Calculations on K2AgUSe4 in P2/m with r2SCAN+rVV10 yield a unit cell volume (8 atoms) of 220.5 Å³ and a volume per atom of 27.56 Å³.
Calculations on LiHgO in No. 12 with rev-vdW-DF2 yield a unit cell volume of 219.1 Å³ and a number of atoms in the cell of 12.
Calculations on WMoS4 in Pmma with PET-OMat-S+D3(BJ) (machine-learned potential) yield a unit-cell volume (12 atoms) of 210.9 Å³.
Calculations on InGeSe in No. 166 with r²SCAN yield a cell volume V (hexagonal axes, Z = 6) of 507.4 Å³ and a volume per atom of 28.19 Å³.